Computed values

tetragonal ordered ZnTe0.5Se0.5 in No. 122 by GW (G₀W₀@r2SCAN) → computed least direct gap 2.57 eV, quasiparticle weight at valence top 0.78, quasiparticle weight at conduction bottom 0.80, computed band gap with spin-orbit coupling 2.39 eV, computed least direct gap with spin-orbit coupling 2.39 eV; vs experimental value: ZnTe0.5Se0.5 (alloy, F-43m): band gap 2.3 eV, band gap 2.12 eV